Computed values

[r2SCAN + SOC] PrCd3P3 (P63/mmc) (remark: The undoped crystal's own electrons and holes change the coefficient by 10 μV/K or more up to 10¹⁸ per cm³ at 600 K and up to 10¹⁹ at 900 K, and the second set's often at heavier doping and lower temperature too. Those values hang on the gap, and on giving electrons and holes the same relaxation time. r2SCAN usually makes a gap too narrow. In the DFT code and without spin-orbit coupling, HSE06 gives these bands a gap of 0.98 eV): undoped conductivity over relaxation time (a, 300 K) = 1.9e-05 ×10¹⁸ per Ω m s, undoped conductivity over relaxation time (a, 600 K) = 0.025 ×10¹⁸ per Ω m s, undoped conductivity over relaxation time (a, 900 K) = 0.37 ×10¹⁸ per Ω m s
[DFT-r2SCAN] CoSnS (P21/c): rms displacement along one axis at 0 K (Co) = 0.037 Å, rms displacement along one axis at 0 K (Sn) = 0.034 Å, rms displacement along one axis at 0 K (S) = 0.044 Å